OFR2 run on Ca3Zn (Pnma) (remark: doubtful: it includes the strain energy of another functional's geometry) finished: ΔE_f = -0.11 eV/atom
r2SCAN+rVV10 run on C₃₀H₈F₁₀N₄ (P-1) finished: ΔE_f = -0.27 eV/atom
revPBE+D3 run on AlB2-type manganese diboride finished: ΔE_f = -0.39 eV/atom; vs measured: formation enthalpy = -94.14 kJ/mol (298 K)
r²SCAN run on Mg₂CuAu₄ (I4/mmm) finished: ΔE_f = -0.34 eV/atom
r²SCAN run on Hf₃Fe₂Pd (P4/mmm) finished: ΔE_f = -0.32 eV/atom
r²SCAN run on K₂Hg(NO₃)₂ (C2/m) finished: ΔE_f = -0.90 eV/atom
MS2 run on Sr₂MgTe₃ (P-3m1) finished: ΔE_f = -1.49 eV/atom
PET-OMAD-S (machine-learned potential) run on Al₄W₅ (P-3m1) finished: ΔE_f = 0.16 eV/atom
r2SCAN+rVV10 run on K4BiPu3S8 (R-3m) finished: ΔE_f = -1.73 eV/atom
rVV10 run on HfMo₃Se₂Te₆ (P3m1) finished: ΔE_f = -0.37 eV/atom
HSE06+D3(BJ) run on ZrSnSe₄ (C2/m) (remark: doubtful: it includes the strain energy of another functional's geometry) finished: ΔE_f = -0.92 eV/atom
PET-MAD-S 1.6+D3(BJ) (machine-learned potential) run on AuIn3P2Te2 (P-4m2) finished: ΔE_f = -0.29 eV/atom
r²SCAN run on Dy₂NiSn₆ (Cmmm) finished: ΔE_f = -0.49 eV/atom
r2SCAN+U run on SnV5(PO4)6 (P1) finished: ΔE_f = -2.47 eV/atom
r2SCAN+U run on CuCr₂O₆ (P-1) finished: ΔE_f = -1.51 eV/atom
r2SCAN+rVV10 run on Ti₂SiS₅ (R-3m) finished: ΔE_f = -1.16 eV/atom